crystal & space group & theory & remark & result \\
\hline
GeW6O14 & P3 & r2SCAN+U & - & volume of the unit cell 672.8 Å³; number of atoms in the cell 63; volume per atom 10.68 Å³ \\
CsRb2KH4 & P4/mmm & MS1 & - & volume of the unit cell 228.6 Å³; number of formula units Z 1 \\
CoCu4Al2 & R-3m & DFT (PBEsol) & - & volume of the unit cell (hexagonal axes) 253.3 Å³; number of formula units Z 3; volume per atom 12.06 Å³ \\
YPt3B & Pm-3m & DFT (PBE) & - & volume of the unit cell 81.38 Å³; number of formula units Z 1 \\
SrTiO3 & Imma & SevenNet-l3i5 (machine-learned potential) & - & volume of the unit cell (Z = 4) 245.0 Å³ \\
NbMo & Cmmm & DFT (PBE) & - & volume of the unit cell (4 atoms) 67.15 Å³ \\
Yb4P2O & I4/mmm & HSE06 hybrid DFT & - & volume of the unit cell (14 atoms) 290.2 Å³ \\
RbAg2NbS4 & I222 & r2SCAN meta-GGA & - & volume of the unit cell (Z = 2) 418.2 Å³; volume per atom 26.14 Å³ \\
Rb2LiPO4 & Cmc21 & r2SCAN meta-GGA & - & volume of the unit cell (32 atoms) 498.2 Å³; volume per atom 15.57 Å³ \\
TaNb3N4 & Cm & r2SCAN meta-GGA & - & volume of the unit cell 173.7 Å³; number of formula units Z 2 \\
CuGa(SO4)2 & C2/m & r2SCAN meta-GGA & - & volume of the unit cell (Z = 2) 302.9 Å³; volume per atom 12.62 Å³ \\
LiBaCa2 & P4mm & r2SCAN meta-GGA & - & volume of the unit cell 171.8 Å³; number of formula units Z 1 \\
V2Mo2O11 & P21/m & r2SCAN meta-GGA & - & volume of the unit cell (Z = 2) 402.6 Å³ \\
TaAs (tantalum arsenide) & I41md & r2SCAN meta-GGA & - & volume of the unit cell (Z = 4) 138.7 Å³ \\
W7Ta & P-4m2 & PET-MAD-S 1.6 (machine-learned potential) & - & volume of the unit cell 131.3 Å³; number of formula units Z 1 \\
Ba2Ca3Pd4 & P21/c & r2SCAN meta-GGA & - & volume of the unit cell 493.0 Å³; number of atoms in the cell 18 \\
Cd2Hg2SeTe3 & P3m1 & DFT (PBEsol) & - & volume of the unit cell 263.3 Å³; number of formula units Z 1 \\
LiSrHTe & P3m1 & DFT (PBE) & - & volume of the unit cell 85.72 Å³; number of atoms in the cell 4 \\
Ti4CuZn & P4/mmm & r2SCAN meta-GGA & - & volume of the unit cell (6 atoms) 93.83 Å³; volume per atom 15.64 Å³ \\
La3Ni4Si4 & Immm & r2SCAN meta-GGA & - & volume of the unit cell 406.3 Å³; number of formula units Z 2 \\
Mg3TaPt12 & P4/mmm & r2SCAN meta-GGA & - & volume of the unit cell (16 atoms) 244.3 Å³ \\
KNaNi2O4 & Cmcm & r2SCAN+U & - & volume of the unit cell 344.6 Å³; number of formula units Z 4 \\
crocoite (lead chromate) & - & r2SCAN, at 300 K with vibrations & - & volume of the unit cell (Z = 4) 359.0 Å³ \\
CaMgAl & P-62m & MACE-MPA-0 (machine-learned potential) & doubtful: it relaxed to a cell whose proportions differ from the given one's by over 8% & volume of the unit cell 229.5 Å³; number of atoms in the cell 9; volume per atom 25.50 Å³ \\